Q: What does LDA give for Y5Si4 in Pnma?
A: The formation energy is -0.84 eV atom⁻¹.

Task: estimate the BLYP result for V2WGe2Si4 in No. 21 (remark: doubtful: it includes the strain energy of another functional's geometry).
Answer: formation energy 0.11 eV atom⁻¹

Task: estimate the r2SCAN+U result for Mg30NiCoO32 in P4/mmm.
Answer: formation energy -2.94 eV atom⁻¹

Q: What does HSE06 give for Sr2CaPd3Si6 in C2/m?
A: The formation energy is -0.64 eV atom⁻¹.